formula & symmetry & functional & average volume per atom [Å³/atom] \\
\hline
Zn3HfTaN5 & P21 & r²SCAN & 13 \\